Task: estimate the SevenNet-0 (machine-learned potential) result for CoGe2Pt7 in No. 8.
Answer: volume of the unit cell 324.5 Å³ and number of atoms in the cell 20

Q: What does PET-MAD-S 1.6 (machine-learned potential) give for Ge2HfTi in No. 38?
A: The volume of the unit cell is 137.0 Å³, the number of formula units Z is 2 and the volume per atom is 17.12 Å³.

Task: estimate the DFT-r2SCAN result for CaO6SeSn in No. 149.
Answer: volume of the unit cell 113.5 Å³ and number of atoms in the cell 9

Q: What does DFT-r2SCAN give for La2MgO12Ru2Sr4 in No. 129?
A: The volume of the unit cell is 572.9 Å³ and the number of atoms in the cell is 42.

Task: estimate the DFT-PBEsol result for rock-salt BrCs.
Answer: volume of the unit cell 371.9 Å³, number of atoms in the cell 8 and volume per atom 46.49 Å³

Task: estimate the DFT (LDA) result for 2H-TaS2 in P63/mmc.
Answer: volume of the unit cell (Z = 2) 106.1 Å³

Q: What does MACE-MPA-0 (machine-learned potential) give for Sn2W in No. 181?
A: The volume of the unit cell is 173.8 Å³, the number of atoms in the cell is 9 and the volume per atom is 19.31 Å³.

Q: What does DFT-r2SCAN give for AsFrSn in No. 186?
A: The volume of the unit cell (6 atoms) is 224.1 Å³ and the volume per atom is 37.35 Å³.